Computed values

r2SCAN+rVV10 gives ZnBa2AsP (Pmmn) a bulk/shear modulus ratio of 2.10, a longitudinal speed of sound of 3.77 km s⁻¹, a sound velocity vT (shear mode) of 2.04 km s⁻¹, an average speed of sound of 2.27 km s⁻¹, a characteristic Debye temperature Θ of 219 K and a theoretical minimum κL of 0.46 W m⁻¹ K⁻¹.